Mg₂MnF₆ [P3̄1m] was studied in r2SCAN+U, where its effective mass of conduction electrons within the a–b plane equals 0.54 m_e and its electron effective mass along the c axis equals 0.60 m_e. Zn₂P₂Se₆ (zinc phosphorus triselenide) [C2/m] was studied in r2SCAN+rVV10, where its electron effective mass at 2° from the normal to the ab plane equals 0.60 m_e and its effective mass of electrons in the plane perpendicular to that direction equals 0.16 m_e. Within DFT-r2SCAN, Zr₃Ni₄Sb₂As₂ [I4̄2m] is found to have an effective mass of conduction electrons within the a–b plane of 0.43 m_e and an electron effective mass along the c axis of 1.2 m_e. Within r2SCAN+rVV10, FrY₅S₈ [C2/m] is found to have an effective mass of electrons along the crystallographic b axis of 0.31 m_e, an electron effective mass at 30° from [101] of 1.5 m_e and an electron effective mass at 10° from [101̄] of 2.6 m_e. Within DFT-r2SCAN, Ag₃RhCl₆ [P2₁/c] is found to have an effective mass of electrons along the crystallographic b axis of 1.3 m_e, an electron effective mass at 8° from the normal to the bc plane of 2.0 m_e and a me* (8° from [001]) of 4.0 m_e. Within r2SCAN+rVV10, Cs₅RuO₄F₂ [Amm2] is found to have an electron effective mass me* along the a direction of 23 m_e. Within DFT-r2SCAN, CsU2O4F5 [Cmcm] is found to have an electron effective mass along the c axis of 11 m_e and an electron effective mass me* along the a direction of 12 m_e. C10H10F4N3NbO [Cc] was studied in r2SCAN+rVV10, where its effective mass of electrons along the crystallographic b axis equals 2.6 m_e and its electron effective mass at 7° from the normal to the ab plane equals 36 m_e.